Computed values

Within r2SCAN+U+rVV10, TlYCrCl6 [C2] is found to have an energy above hull of 43 meV/atom, a density of 3.50 g/cm³ and a formation energy with spin-orbit coupling of -1.832 eV/atom.

Nb3Co2Al3 [P-62m] was studied in LDA, where its net moment equals 0.00 μB/atom.